cesium technetium fluoride Cs3TcF7 in P4/mbm, No. 127
functional: DFT (r2SCAN)
unit cell volume (Z = 2): 455.6 Å³

BaCaCl4 in I41/a
functional: r²SCAN+rVV10
unit cell volume: 697.0 Å³
number of formula units Z: 4
volume per atom: 29.04 Å³

Ag5AsS4 in Cmc21
functional: DFT-PBEsol
unit cell volume: 784.6 Å³
number of atoms in the cell: 40

copper titanium oxide CuTiO3 in Cc, No. 9
functional: r²SCANh
unit cell volume: 204.0 Å³
number of formula units Z: 4

NaGaPH in P3m1, No. 156
functional: DFT-PBEsol
unit cell volume (4 atoms): 68.27 Å³
volume per atom: 17.07 Å³

scandium gold oxide ScAuO2 in P6_3/mmc, No. 194
functional: N12
unit cell volume (Z = 2): 108.2 Å³
volume per atom: 13.52 Å³

La-Pt-Au compound LaPtAu in P-62m, No. 189
functional: r²SCAN+rVV10
unit cell volume: 200.4 Å³
number of atoms in the cell: 9
volume per atom: 22.27 Å³

titanium iridium oxide TiIrO4 in I-4m2, No. 119
functional: SevenNet-l3i5 (machine-learned potential)
unit cell volume (12 atoms): 147.4 Å³

GeNbTe in Immm, No. 71
functional: DFT (r2SCAN)
unit cell volume (Z = 4): 248.0 Å³

Hf2NbV5S12 in P1
functional: hybrid DFT (HSE06)
unit cell volume (Z = 1): 396.3 Å³

LiNbO3-type LiOsO3 in R3c, No. 161
functional: r²SCAN+rVV10
unit cell volume (hexagonal axes, 30 atoms): 290.4 Å³

ZnCrO4 in Cmcm
functional: DFT (r2SCAN)
unit cell volume (Z = 4): 286.1 Å³

cubic Li3Bi
functional: MACE-MPA-0 (machine-learned potential)
unit cell volume: 303.9 Å³
number of atoms in the cell: 16

PtNiSi in F-43m
functional: DFT (LDA)
unit cell volume (Z = 4): 166.9 Å³

InGa3Te2Se2 in R3m, No. 160
functional: HSE06+D3(BJ)
unit cell volume (hexagonal axes): 650.5 Å³
number of formula units Z: 3

hexagonal LaBr3
functional: revPBE+D3
unit cell volume: 248.4 Å³
number of formula units Z: 2